Calculated properties

r²SCAN run on Bi2MnRhO8 (Cmmm) finished: energy above the convex hull = 169 meV/atom, E_coh = 4.15 eV per atom, DOS at E_F = 0.21 per eV per atom, γ_bare = 6.1 mJ/(mol K²), mass density = 8.04 g/cm3, SOC-corrected formation energy = -1.072 eV per atom
r²SCAN run on ScUSe3 (Cmcm, #63) finished: energy above the convex hull = 0.0 meV/atom, E_coh = 5.26 eV per atom, DOS at E_F = 0.10 per eV per atom, γ_bare = 1.20 mJ/(mol K²), mass density = 7.10 g/cm3, SOC-corrected formation energy = -1.826 eV per atom
r²SCAN run on LaYPt10 (Pmmm) finished: energy above the convex hull = 1 meV/atom, E_coh = 6.19 eV per atom, DOS at E_F = 0.64 per eV per atom, γ_bare = 18.0 mJ/(mol K²), mass density = 16.42 g/cm3, SOC-corrected formation energy = -0.759 eV per atom
r²SCAN run on La2Cu4AlSi3 (P-4m2, #115) finished: energy above the convex hull = 23 meV/atom, E_coh = 4.67 eV per atom, DOS at E_F = 0.35 per eV per atom, γ_bare = 8.1 mJ/(mol K²), mass density = 6.17 g/cm3